First-principles data

Calculations on cubic BiLiSr (F4̄3m) with r2SCAN+rVV10 yield a ΔH_f of -0.84 eV per atom.

With r2SCAN, we obtain for tetragonal GaMgPt₂ (I4/mmm) a ΔH_f of -0.80 eV per atom.

Calculations on trigonal AsSbSn₂Te₅ (P3m1) with rev-vdW-DF2 yield a ΔH_f of -0.16 eV per atom.

With r2SCAN, we obtain for Dy2O2(SO4) (C2/c) a ΔH_f of -2.98 eV per atom.

Calculations on Ba2Pb(BO3)2 (C2/m) with r2SCAN yield a ΔH_f of -2.63 eV per atom.

With r2SCAN+rVV10, we obtain for rhombohedral Fe₅NbO₁₂Ti (R3) a ΔH_f of -2.17 eV per atom.

Calculations on hexagonal NNaSn (P6₃mc) with rev-vdW-DF2 yield a ΔH_f of -0.16 eV per atom.

As measured, Ag2CO3 (P21/m) has a formation enthalpy of -505.8 kJ/mol, or -0.8737 eV/atom (298 K). Calculations on triclinic silver(I) carbonate (Ag₂CO₃) (P1) with r2SCAN+D4 yield a ΔH_f of -0.84 eV per atom.

With PBE, we obtain for LaNi2Al3 (Cmcm) a ΔH_f of -0.63 eV per atom.

With r2SCAN, we obtain for hexagonal NOs₂Re₂ (P6₃/mmc) a ΔH_f of -0.03 eV per atom.

As measured, HgBr2 (Cmc21) has a formation enthalpy of -169.45 kJ/mol (298 K). Calculations on tetragonal mercury(II) bromide (HgBr₂) (P4₂/mnm) with r2SCAN+rVV10 yield a ΔH_f of -0.51 eV per atom.

Calculations on C14 LuMg2 (P63/mmc) with r2SCAN yield a ΔH_f of -0.05 eV per atom.

With HSE06, we obtain for rhombohedral BiO₃Zn (R3) a ΔH_f of -1.09 eV per atom.

With LDA, we obtain for trigonal ordered Cd₀.₅Zn₀.₅S₀.₅Se₀.₅ (P3m1) a ΔH_f of -0.68 eV per atom.

Calculations on monoclinic PRuS (P2₁/c) with r2SCAN+rVV10 yield a ΔH_f of -0.79 eV per atom.

Calculations on CsLuS2 (P-3m1) with r2SCAN yield a ΔH_f of -2.05 eV per atom.

Calculations on orthorhombic O₄OsPt (Cmmm) with MACE-MPA-0 (machine-learned potential) yield a ΔH_f of -0.88 eV per atom.

With r2SCAN, we obtain for tetragonal Cu₄Pd₂Sn (P4/nmm) a ΔH_f of -0.13 eV per atom.

Calculations on tetragonal C₂SiTi (P4̄m2) with PBE (remark: doubtful: it includes the strain energy of another functional's geometry) yield a ΔH_f of -0.05 eV per atom.

With r2SCAN+rVV10, we obtain for trigonal ClEuHO (P3m1) a ΔH_f of -2.31 eV per atom.

Calculations on rhombohedral F₆GaY (R3̄) with r2SCAN+rVV10 yield a ΔH_f of -3.68 eV per atom.

With PET-OMat-S (machine-learned potential), we obtain for AgCuRu (P3m1) a ΔH_f of 0.33 eV per atom.

With r2SCAN, we obtain for monoclinic MgO₆Pb₂Te (C2/m) a ΔH_f of -1.62 eV per atom.

With r2SCAN+rVV10, we obtain for orthorhombic MnRh₂Se₃Te (Imm2) a ΔH_f of -0.57 eV per atom.